First-principles data

compound	symmetry	method	electron self-trapping energy [eV]	self-trapped electron level depth [eV]	self-trapping energy E_ST of an electron polaron on a metal or metalloid atom [eV]
triclinic BiSbClF7	P-1	r2SCAN+rVV10	1.39	3.18	1.39